Calculated properties

Al(100) [Fm-3m] deposited on Ti5Se4(110) [I4/m]
functional: r²SCAN+rVV10
separation work: 1.14 J/m²
smallest cross-interface atomic separation: 2.74 Å
contact potential across the interface: 0.763 eV

Bi2Fe (No. 140)
functional: r²SCAN
atomic volume: 23.8 Å³ per atom

KNa2AcBr6 (R3)
functional: r²SCAN+rVV10
CBM effective mass: 0.38 mₑ

TiSc4As5 (No. 87)
functional: r²SCAN
mean interband ε″ (800–2500 nm): 13

Zn2Cd3Se2Te3 (No. 44)
functional: HSE
softest optical mode frequency at q = 0 (negative if unstable): 31.23 cm⁻¹

AlRhIrMg (No. 216)
functional: PET-OMat-S (machine-learned potential)
remark: without LO-TO splitting
highest phonon wavenumber at q = 0 (without LO–TO splitting): 343 cm⁻¹

ZnNbO3F (C2/m)
functional: r²SCAN
distance to the convex hull: 21 meV per atom
atomisation energy per atom: 5.50 eV atom⁻¹
density ρ: 4.66 g cm⁻³

CuScZrS4 (Imma), (011) surface, ending in half a plane of Sc over Cu
functional: r²SCAN
scalar surface stress ½ Tr f (positive if tensile): -0.6 N/m

AlRu6Si5 (No. 71)
functional: r²SCAN
average volume of ruthenium atoms by Bader partitioning: 16.0 Å³
average volume of aluminum atoms by Bader partitioning: 4.3 Å³
average volume of silicon atoms by Bader partitioning: 9.7 Å³

TbInSb2 (P4/mmm)
functional: r²SCAN+rVV10
density ρ: 7.31 g cm⁻³
ΔE vs. competing phases: 181 meV per atom
density of states at the Fermi level: 0.48 per eV per atom

TmAu(110) [Pm-3m] deposited on Ru(0001) [P6_3/mmc]
functional: r²SCAN+rVV10
separation work: 3.54 J/m²
smallest cross-interface atomic separation: 2.57 Å
contact potential across the interface: -1.52 eV

Ca3B2N4 (No. 58)
functional: r²SCAN
Bader partial charge averaged over Ca sites: 1.54 e
Bader partial charge averaged over B sites: 2.13 e
Bader partial charge averaged over N sites: -2.22 e